First-principles data

TbFe2Zn20 [Fd-3m] by r²SCAN -> unit-cell volume (184 atoms) 2692 Å³
Na2HgF4 [C2/m] by PBEsol -> cell volume 210.6 Å³, number of formula units Z 2